Computed values

According to DFT-r2SCAN, MgZrRhCu (space group F-43m) has an E_form of -0.44 eV/atom.

At the DFT-r2SCAN level, TiFeAs (space group P-62m) shows an rms thermal displacement of Ti atoms parallel to c at 298 K of 0.070 Å, a u_rms,⊥c(Ti, 298 K) of 0.069 Å, an rms thermal displacement of Fe atoms parallel to c at 298 K of 0.092 Å, a u_rms,⊥c(Fe, 298 K) of 0.065 Å, an rms thermal displacement of As atoms parallel to c at 298 K of 0.062 Å and a u_rms,⊥c(As, 298 K) of 0.067 Å.

At the DFT-r2SCAN level, Ba2ZrTiS6 (space group R-3m) shows a ⟨q_Bader⟩(Ba) of 1.58 e, a ⟨q_Bader⟩(Zr) of 2.16 e, a ⟨q_Bader⟩(Ti) of 1.89 e and a ⟨q_Bader⟩(S) of -1.20 e.

At the r²SCAN+rVV10 level, C10H17N5O5 (space group P2_1) shows an electron effective mass along b of 3.3 m_0 and a conduction-band effective mass at 2° from the c axis of 19 m_0.

According to DFT-r2SCAN, Au2HgSiTe4 (space group I-42m) has an E_form of -0.07 eV/atom.

At the r²SCAN+rVV10 level, C12H13FO4 (space group P21) shows a convex hull distance ΔE_hull of 211 meV atom⁻¹, an E_coh of 4.88 eV/atom and a theoretical density of 1.48 g/cc.

At the r²SCAN+DMFT at 600 K with a fixed double counting, paramagnetic level, NaFe4N4 (space group P-3m1) shows an Eg (DMFT, paramagnetic) of 0.0 eV, a largest single-axis instantaneous local moment from dynamical mean-field theory of 2.15 μ_B and a largest persistent on-site moment along one axis in the paramagnetic DMFT solution of 1.02 μ_B.

According to DFT-r2SCAN, Ru3Ir (space group P6_3/mmc) has a bulk modulus of 353 GPa.

At the r²SCAN+rVV10 level, La3Se2S (space group P-3m1) shows a stiffness coefficient c11 of 128 GPa, a stiffness coefficient c12 of 44.8 GPa, a stiffness coefficient c13 of 66.3 GPa, a stiffness coefficient c33 of 105 GPa, a stiffness coefficient c44 of 64.3 GPa and a stiffness coefficient c14 of 32.1 GPa.

According to DFT-r2SCAN, Pd6Bi (space group R-3m) has a density of states at the Fermi energy including spin-orbit interaction of 0.53 per eV per atom.

According to DFT-HSE06, Ag4AuF5 (space group Immm) has a theoretical smallest direct band-gap energy Eg,dir of 0.92 eV.

According to r²SCAN+rVV10, TiO2(112) (I4_1/amd) on top of tetragonal BaSrTi2O6(110) [perovskite (100)] has a work of separation W_sep of 1.59 J m-2, a shortest nearest-neighbor distance across the interface of 1.84 Å and a potential step due to the interface dipole of 1.23 eV.

According to DFT-r2SCAN, amorphous Co60B29Al11 (remark: a learned potential made the glass; this method failed its lab check) has a vibrational thermal conductivity κ_vib (300 K) of 0.86 W m⁻¹ K⁻¹.

At the DFT-r2SCAN level, Y5Sn (space group Cmmm) shows a logarithmic volume derivative of the magnetic moment of 2.18 and a bulk modulus of 45.3 GPa.

According to r²SCAN0, the point defect Se_Au[0] in K3AuSe2 (space group R-3c) (24-atom cell) (remark: doubtful: the run may have ended in a false, metastable or unconverged electronic or spin state) has a theoretical largest eigenvalue gap in the neighborhood of the Fermi level of 3.073 eV, a theoretical gap between the highest occupied and lowest unoccupied levels of 0.000 eV and a highest spin moment of any atom of 0.298 μ_B.

At the r²SCAN+rVV10 shifted to the HSE06 gap level, Se2F (space group P1) shows a theoretical energy difference ΔE (absorption onset minus band gap) of 0.58 eV, a direct optical absorption onset E_onset at 10 μm⁻¹ of 1.82 eV, a direct-transition absorption coefficient α(589 nm) of 21 per μm and a η_max of an ideal 0.5 μm thick solar cell (direct transitions only) of 16.7 %.

At the PET-OMat-S (machine-learned potential) level, PdNi2Al (space group P4/mmm) (remark: without LO-TO splitting) shows a top zone-centre optical mode of 303 cm^-1.

At the r²SCAN+rVV10 level, RbTbO2 (space group R-3m) shows an E_form of -3.02 eV/atom.

According to HSE06 + spin-orbit coupling, the InGaAs (In fraction 0.4375)–InAlAs (In fraction 0.1875) heterointerface on In0.125Ga0.875As(001) has a conduction band discontinuity ΔEc (positive if higher in In0.1875Al0.8125As) of 0.621 eV, a valence band discontinuity ΔEv (positive if higher in In0.4375Ga0.5625As) of 0.543 eV, a theoretical energy gap of In0.4375Ga0.5625As of 0.768 eV and a theoretical energy gap of In0.1875Al0.8125As of 1.93 eV.

At the r²SCAN+rVV10 level, Fm-3m LaTe(100) on P-3m1 Sm2O2S(0001) (remark: this method failed a lab check: work of separation) shows a work of separation W_sep of 0.787 J m-2.

At the DFT-r2SCAN level, Co3RuNi4Si4 (space group P-1) (+2% biaxial strain in the (100) plane) shows a theoretical band-gap energy of 0.00 eV.

At the r²SCAN+rVV10 level, C12H8N2O5 (space group C2/c) shows a N 2p PDOS per atom integrated over occupied states of 1.9 and a band center ε_2p − E_VBM of occupied N states of -7.92 eV.

According to DFT-r2SCAN, Ga2(HPO3)3 (space group P6_3/m) has an ion-clamped dielectric constant of 2.66, an ionic dielectric constant of 3.30, an optical refractive index of 1.63, a birefringence of 0.026, a below-bandgap Fresnel reflectance of 0.058 and an αel of 16.9 Å³ per formula unit.

At the r²SCAN+SOC level, the point defect V_Cu[0] (next to 8 Cu and 4 Ni) in RhNiCu6 (space group P4/mmm) (32-atom cell) shows a density of electronic states g(E) within roughly 0.4 eV on either side of the Fermi level of 0.800 states/eV per atom.